Simulation summary

K2Li2ThS4 (space group C2/m)
functional: r2SCAN
electrons per atom (filled shells, K 3p): 6.0
band centre from the valence band top (filled shells, K 3p): -12.89 eV
electrons per atom (filled shells, Th 6d): 2.3
electrons per atom (filled shells, Th 5f): 0.7
band centre from the valence band top (filled shells, Th 5f): -0.74 eV
electrons per atom (filled shells, S 3p): 5.0

Fe4Ir15Pd (space group P4/mmm)
functional: r2SCAN
electrons per atom (filled shells, Fe 3d): 6.5
band centre from the Fermi level (filled shells, Fe 3d): -3.53 eV
electrons per atom (filled shells, Ir 5d): 7.9
band centre from the Fermi level (filled shells, Ir 5d): -3.50 eV
electrons per atom (filled shells, Pd 4d): 9.1
band centre from the Fermi level (filled shells, Pd 4d): -4.03 eV

InNbO4 (space group Cmmm)
functional: r2SCAN
electrons per atom (filled shells, In 5s): 0.5
band centre from the valence band top (filled shells, In 5s): -5.03 eV
electrons per atom (filled shells, In 5p): 0.7
band centre from the valence band top (filled shells, In 5p): -3.49 eV
electrons per atom (filled shells, Nb 4d): 2.4
band centre from the valence band top (filled shells, Nb 4d): -3.81 eV

CsInGe (space group P4/nmm)
functional: r2SCAN
electrons per atom (filled shells, Cs 5p): 5.9
band centre from the Fermi level (filled shells, Cs 5p): -10.15 eV
electrons per atom (filled shells, In 5s): 1.1
band centre from the Fermi level (filled shells, In 5s): -5.36 eV
electrons per atom (filled shells, In 5p): 1.8
band centre from the Fermi level (filled shells, In 5p): -3.84 eV

Sr2CmOsO6 (space group P21/c)
functional: r2SCAN
electrons per atom (filled shells, Cm 6d): 1.3
band centre from the valence band top (filled shells, Cm 6d): -4.02 eV
electrons per atom (filled shells, Cm 5f): 7.1
band centre from the valence band top (filled shells, Cm 5f): -1.45 eV
electrons per atom (filled shells, Os 5d): 5.3
band centre from the valence band top (filled shells, Os 5d): -4.34 eV

Sr6In5Ga (space group Cmmm)
functional: r2SCAN
electrons per atom (filled shells, In 5s): 1.6
band centre from the Fermi level (filled shells, In 5s): -5.17 eV
electrons per atom (filled shells, In 5p): 2.6
band centre from the Fermi level (filled shells, In 5p): -1.22 eV
electrons per atom (filled shells, Ga 4s): 1.7
band centre from the Fermi level (filled shells, Ga 4s): -5.70 eV

RbUF5 (space group P21/c)
functional: r²SCAN+U
electrons per atom (filled shells, Rb 4p): 6.0
band centre from the valence band top (filled shells, Rb 4p): -9.79 eV
electrons per atom (filled shells, U 6d): 1.1
band centre from the valence band top (filled shells, U 6d): -5.70 eV
electrons per atom (filled shells, U 5f): 2.6
band centre from the valence band top (filled shells, U 5f): -1.11 eV

Na2CeMnCl8 (space group P2/m)
functional: r²SCAN+U+rVV10
electrons per atom (filled shells, Ce 5d): 1.9
electrons per atom (filled shells, Ce 4f): 1.0
band centre from the valence band top (filled shells, Ce 4f): -1.98 eV
electrons per atom (filled shells, Mn 3d): 5.2
band centre from the valence band top (filled shells, Mn 3d): -2.93 eV
electrons per atom (filled shells, Cl 3p): 5.5

BaCu3Zn2 (space group Cmcm)
functional: r2SCAN
electrons per atom (filled shells, Ba 5p): 6.0
band centre from the Fermi level (filled shells, Ba 5p): -13.82 eV
electrons per atom (filled shells, Cu 3d): 9.8
band centre from the Fermi level (filled shells, Cu 3d): -3.06 eV
electrons per atom (filled shells, Zn 3d): 10
band centre from the Fermi level (filled shells, Zn 3d): -7.48 eV

LiCuIn2Se4 (space group I-4)
functional: r²SCAN+rVV10
electrons per atom (filled shells, Cu 3d): 9.8
band centre from the valence band top (filled shells, Cu 3d): -1.30 eV
electrons per atom (filled shells, In 5s): 1.0
band centre from the valence band top (filled shells, In 5s): -6.37 eV
electrons per atom (filled shells, In 5p): 1.6
electrons per atom (filled shells, Se 4p): 4.7

Ba2Pd5Ge4 (space group Cmce)
functional: r2SCAN
electrons per atom (filled shells, Ba 5p): 6.0
band centre from the Fermi level (filled shells, Ba 5p): -13.90 eV
electrons per atom (filled shells, Pd 4d): 9.3
band centre from the Fermi level (filled shells, Pd 4d): -3.43 eV
electrons per atom (filled shells, Ge 4s): 1.5
band centre from the Fermi level (filled shells, Ge 4s): -8.86 eV

BaSrAs (space group P3m1)
functional: r²SCAN+rVV10
electrons per atom (filled shells, Ba 5p): 6.0
band centre from the Fermi level (filled shells, Ba 5p): -14.21 eV
electrons per atom (filled shells, As 4s): 1.8
band centre from the Fermi level (filled shells, As 4s): -9.79 eV
electrons per atom (filled shells, As 4p): 5.0
band centre from the Fermi level (filled shells, As 4p): -1.83 eV